We ran r²SCAN on fcc Ru and found that its unit cell volume (4 atoms) is 54.24 Å³ and its volume per atom is 13.56 Å³.
We ran GGA-PBEsol on La2Ag4TlCd (space group P4/mmm, tetragonal) and found that its unit cell volume (Z = 1) is 180.8 Å³ and its volume per atom is 22.60 Å³.
We ran MACE-MPA-0 (machine-learned potential) on In3Ag5O4 (space group Cm, monoclinic) (remark: doubtful: it relaxed to a cell whose proportions differ from the given one's by over 8%) and found that its unit cell volume is 467.4 Å³, its number of formula units Z is 2 and its volume per atom is 19.48 Å³.
We ran r²SCAN on BaPtGa (space group P4/nmm, tetragonal) and found that its unit cell volume (Z = 2) is 168.1 Å³.
We ran r²SCAN on ErFe2Si2 (space group I4/mmm, tetragonal) and found that its volume of the conventional unit cell is 152.8 Å³ and its number of atoms in the cell is 10.
When B2 PtAl is calculated with GGA-PBEsol, the unit cell volume is 28.68 Å³ and the number of formula units Z is 1.
When Nb2O5 (space group Pmm2, orthorhombic) is calculated with GGA-PBEsol, the unit-cell volume is 172.6 Å³ and the number of formula units Z is 2.
When LaPt3Ga2 (space group P6/mmm) is calculated with GGA-PBEsol, the cell volume is 107.7 Å³ and the number of formula units Z is 1.
We ran PET-OMat-S (machine-learned potential) on cubic LaTiO3 and found that its conventional cell volume is 62.03 Å³ and its number of formula units Z is 1.
We ran PBE+D3(BJ) on CuBi2ScSe5 (space group P3m1, trigonal) and found that its cell volume V is 223.4 Å³ and its number of formula units Z is 1.
We ran GGA-PBEsol on ordered Mg0.5Zn0.5O (space group P-6m2, hexagonal) and found that its conventional cell volume is 44.77 Å³, its number of atoms in the cell is 4 and its volume per atom is 11.19 Å³.
When ZrReS2Te2 (space group P-6m2) is calculated with r²SCAN+rVV10, the unit cell volume (6 atoms) is 138.5 Å³.